Calculated properties

RbLuO2 (space group R-3m), at 600 K; r2SCAN meta-GGA; phonon thermal conductivity (κph): 4.0 W/(m·K); kL (no isotope scattering): 4.1 W/(m·K); polycrystalline lattice thermal conductivity (100 nm grain size): 3.4 W/(m·K); thermal diffusivity α (lattice only): 1.6 mm²/s; volumetric specific heat at constant volume: 2.46 MJ/(m³ K); specific-heat-weighted anharmonic phonon linewidth in percent of frequency: 4.3
Tl2SnBr6 (space group I4/m); r2SCAN+rVV10; mean Bader effective charge QB of Tl: 0.74 e; mean Bader effective charge QB of Sn: 1.79 e; mean Bader effective charge QB of Br: -0.55 e
NaCaIrH6 (space group F-43m), electrons; r2SCAN + spin-orbit coupling; thermoelectric power at 300 K and a carrier density of 1e+18 cm⁻³: -509 μV K⁻¹; thermoelectric power at 300 K and a carrier density of 1e+19 cm⁻³: -312 μV K⁻¹; thermoelectric power at 300 K and a carrier density of 1e+20 cm⁻³: -134 μV K⁻¹; thermoelectric power at 300 K and a carrier density of 1e+21 cm⁻³: -35 μV K⁻¹
WMoTe2Se2 (space group P3m1); r2SCAN+rVV10; mean atomic volume: 23.1 Å³/atom
Lu5Tc2O12 (space group C2/m, monoclinic); r2SCAN meta-GGA; m* of holes at 4° from the a-axis: 4.5 m_0; mh* along b: 7.0 m_0; hole effective mass at 4° from the normal to the ab plane: 15 m_0
La3AgO6 (space group P2/m), F on O's site, site 2l at 0.5 0.25 0.5; r2SCAN with HSE06 band edges (remark: further charges may be stable); number of unpaired electrons in the +1 charge state: 0.00; number of unpaired electrons in the 0 charge state: 1
Sr5Sn2Bi2 (space group Cmce); r2SCAN+rVV10; strontium 4d density of states at the Fermi energy per eV per strontium atom: 0.087; tin 5s density of states at the Fermi energy per eV per tin atom: 0.001; tin 5p density of states at the Fermi energy per eV per tin atom: 0.21; bismuth 6s density of states at the Fermi energy per eV per bismuth atom: 0.001; bismuth 6p density of states at the Fermi energy per eV per bismuth atom: 0.32
MgSc2S3 (space group Pnma, orthorhombic); r2SCAN meta-GGA; plasma frequency: 3.94 eV; rms Fermi velocity ⟨v_F²⟩^(1/2): 5.46 ×10⁵ m/s; λ × ρ0: 18.3 ×10⁻¹⁶ Ω m²; plasma frequency along the direction where it is lowest: 2.65 eV; maximum Drude plasma frequency: 5.02 eV; resistivity scaling figure of merit ρλ for the best axis: 12.6 ×10⁻¹⁶ Ω m²
CaZrSiO5 (space group C2/c, monoclinic); r2SCAN meta-GGA (remark: has imaginary modes); high-frequency dielectric constant: 3.44; refr. index: 1.86; birefringence: 0.086; below-bandgap Fresnel reflectance: 0.090; electronic dipole polarizability: 11.0 Å³ per formula unit; highest infrared-active longitudinal optical mode frequency: 1002 1/cm
L12 MnNi3, dilute Al dopant; r2SCAN meta-GGA (remark: it replaces Mn; with a chemical potential of -0.81 eV for the replaced atom); heat of solution with respect to the pure elemental solute: -1.63 eV
C24H38N4NiO4P2S4 (space group P-1, triclinic); r2SCAN+rVV10; mean Bader effective charge QB of S: -0.95 e
Li8N2Te (space group I41md, tetragonal), electron transport; HSE06 + spin-orbit coupling; thermoelectric power at 900 K and a carrier density of 1e+18 cm⁻³: -719 μV K⁻¹; thermoelectric power at 900 K and a carrier density of 1e+19 cm⁻³: -521 μV K⁻¹; thermoelectric power at 900 K and a carrier density of 1e+20 cm⁻³: -324 μV K⁻¹; thermoelectric power at 900 K and a carrier density of 1e+21 cm⁻³: -136 μV K⁻¹
LaCd5 (space group P6/mmm, hexagonal), on the lattice of LaAg5; HSE06 hybrid DFT; D(E) averaged from about 0.2 eV below to about 0.2 eV above EF: 0.342 states/eV per atom
NdAg2Si2 (space group I4/mmm, tetragonal); r2SCAN meta-GGA (remark: metallic, and in good metals electrons carry most of the heat); Wiedemann–Franz estimate of κe at T = 300 K: 57 W/(m·K); bulk modulus divided by modulus of rigidity: 1.67; longitudinal wave speed cL: 5.05 km s⁻¹; shear sound velocity: 2.91 km s⁻¹; vm: 3.23 km s⁻¹; Debye temp.: 360 K; minimum lattice thermal conductivity: 0.85 W/(m·K)
NiSnBiSb (space group Pm, monoclinic), 1 + 1 superlattice; GGA-PBEsol; reflectance (589 nm): 54.26 %; optical constant n at 589 nm: 2.610; extinction coefficient κ (λ = 589 nm): 3.129; optical constant n at 193 nm: 0.868; extinction coefficient κ (λ = 193 nm): 1.871
PaGeSe (space group I4/mmm, tetragonal); r2SCAN meta-GGA; electronic density of states N(EF) with SO coupling: 1.05 per eV per atom